I2 Sr2 Te1 in R-3m by rVV10 => second-order elastic constant C33 26.31 GPa, second-order elastic constant C44 9.54 GPa, νH 0.282
ordered GaSb0.2As0.8 in I-4 by PBEsol => second-order elastic constant C33 102.9 GPa, second-order elastic constant C44 51.06 GPa, νH 0.244, Vickers hardness HV from an empirical formula 6.076 GPa, aggregate compressional wave velocity VP 4.694 km/s, transverse elastic wave velocity in the polycrystal 2.733 km/s
Bi2ZnB2O7 in Pba2 by BEEF-vdW => second-order elastic constant C33 159 GPa, second-order elastic constant C44 50.8 GPa, second-order elastic constant C66 44.7 GPa
paraelectric SbSI in Pnma by PBE+D3 => second-order elastic constant C33 33.1 GPa, second-order elastic constant C44 24.7 GPa, second-order elastic constant C66 10.6 GPa
C-type Y2O3 by r2SCANh => second-order elastic constant C33 227 GPa, second-order elastic constant C44 76.4 GPa, second-order elastic constant C66 76.4 GPa [experiment: C44 74.6 GPa (cubic)]